We ran B3LYP on orthorhombic K4Nb2S11 [Pca21] and found that its cell volume V (68 atoms) is 1969 Å³.
When rhombohedral HgZn3(CO3)4 [R32] is calculated with r²SCAN, the cell volume V (hexagonal axes) is 613.8 Å³, the number of formula units Z is 3 and the volume per atom is 10.23 Å³.
When Mn3AlB [P63/mmc] is calculated with r²SCAN, the cell volume V (10 atoms) is 124.0 Å³.
We ran GGA-PBEsol on orthorhombic KCuO [Cmcm] and found that its cell volume V (Z = 4) is 252.5 Å³.
When 1T-titanium(IV) selenide is calculated with LDA, the cell volume V (3 atoms) is 59.23 Å³.
We ran HSE on rhombohedral BaSrScSbO6 [R3] and found that its cell volume V (hexagonal axes) is 404.3 Å³, its number of formula units Z is 3 and its volume per atom is 13.48 Å³.
When orthorhombic Sc2ZrN2 [Immm] is calculated with r²SCAN, the cell volume V is 142.3 Å³ and the number of atoms in the cell is 10.
We ran r²SCAN+rVV10 on TiBi [P4/nmm] and found that its cell volume V (Z = 2) is 96.96 Å³.
We ran PET-MAD (a learned potential that was trained on r²SCAN), at its own relaxed structure and not DFT's on hexagonal Ti5Ge3 [P63/mcm] and found that its cell volume V (16 atoms) is 257.3 Å³.
When hexagonal RePt9 [P-6m2] is calculated with GFN1-xTB (tight binding) (remark: doubtful: it relaxed to a cell whose proportions differ from the given one's by over 8%), the cell volume V is 174.0 Å³, the number of atoms in the cell is 10 and the volume per atom is 17.40 Å³.
We ran r²SCAN on tetragonal EuMn4Al8 [I4/mmm] and found that its cell volume V is 415.0 Å³ and its number of atoms in the cell is 26.
We ran GGA-PBEsol on β1-Cu3Al [Fm-3m] and found that its cell volume V (Z = 4) is 191.4 Å³.
When rhombohedral stannic selenide [R-3m] is calculated with LDA, the cell volume V (hexagonal axes, Z = 3) is 223.2 Å³.
We ran r²SCAN on W7TcSi2 [Pmma] and found that its cell volume V is 299.8 Å³, its number of formula units Z is 2 and its volume per atom is 14.99 Å³.
We ran r²SCAN+rVV10 on rhombohedral BaSr4O5 [R-3m] and found that its cell volume V (hexagonal axes) is 531.9 Å³ and its number of formula units Z is 3.
We ran PET-OMAD-S+D3(BJ) (machine-learned potential) on trigonal PbSi2C3 [P3m1] and found that its cell volume V (Z = 1) is 74.80 Å³.
When monoclinic AgTaSiO5 [Cc] is calculated with r²SCAN, the cell volume V is 403.5 Å³, the number of atoms in the cell is 32 and the volume per atom is 12.61 Å³.
We ran r²SCAN+D4 on hexagonal Pt2B [P63/mmc] and found that its cell volume V (6 atoms) is 76.02 Å³ and its volume per atom is 12.67 Å³.
We ran r²SCAN on tetragonal Sr2CuFeO3Se [P4/nmm] and found that its cell volume V (16 atoms) is 248.7 Å³.
When AuI [P-3m1] is calculated with PET-MAD-S 1.6+D3(BJ) (machine-learned potential), the cell volume V is 123.2 Å³ and the number of formula units Z is 2.
We ran rev-vdW-DF2 on tetragonal Na2La2AsCl5 [I4/mmm] and found that its cell volume V (20 atoms) is 630.0 Å³.
We ran GGA-PBEsol on trigonal ordered CdS0.5Se0.5 [P3m1] and found that its cell volume V is 105.9 Å³, its number of atoms in the cell is 4 and its volume per atom is 26.49 Å³.
We ran r²SCAN on orthorhombic Nb6Mo5Pt [Immm] and found that its cell volume V (24 atoms) is 399.6 Å³.
We ran r²SCAN on triclinic NaGdGe38Te8Se32 [P1] and found that its cell volume V (Z = 1) is 2049 Å³.
We ran r²SCAN on SrIn2O4 [Pnma] and found that its cell volume V is 372.1 Å³, its number of formula units Z is 4 and its volume per atom is 13.29 Å³.
We ran r²SCAN on tetragonal K4Ba5W7O28 [P-4] and found that its cell volume V (44 atoms) is 780.1 Å³.
When cubic MoCoSi [F-43m] is calculated with MS2, the cell volume V (Z = 4) is 166.7 Å³ and the volume per atom is 13.89 Å³.
When hexagonal carborundum [P63/mmc] is calculated with optB86b-vdW, the cell volume V is 65.02 Å³ and the number of formula units Z is 2.
When monoclinic Ta6CoC3S6 [C2/m] is calculated with GGA-PBEsol, the cell volume V (32 atoms) is 456.5 Å³ and the volume per atom is 14.26 Å³.
When orthorhombic Lu2Rh2Pb [Cmmm] is calculated with GGA-PBEsol, the cell volume V (Z = 2) is 210.5 Å³.
We ran r²SCAN on Tl2Ta3HS6 [P63/mcm] and found that its cell volume V is 488.4 Å³ and its number of atoms in the cell is 24.
When monoclinic PbW2O8 [P2/c] is calculated with HSE, the cell volume V is 286.2 Å³ and the number of formula units Z is 2.